DFT results

formula  method  decimal logarithm of the dark-current density Jd [A/cm²]
nitrogen–vacancy pair in 3 µm thick silicon doped to 1.5 × 10¹⁴ cm⁻³  VASP (PBE, full mesh)  -16.2